{"compound": "orthorhombic FePd₆Au₅", "space_group": "Cmmm", "method": "r²SCAN", "number of 3d electrons per iron atom in filled states": 6.3, "band center ε_3d − EF of occupied Fe states [eV]": -4.16, "number of 4d electrons per palladium atom in filled states": 9.4, "band center ε_4d − EF of occupied Pd states [eV]": -2.33, "number of 5d electrons per gold atom in filled states": 9.7, "band center ε_5d − EF of occupied Au states [eV]": -4.12}